formula  space group  functional  formation energy [eV per atom]
Tm2GaSi  P21/m  r2SCAN  -0.84
RuNiHf₂  Fm3̄m  r2SCAN  -0.57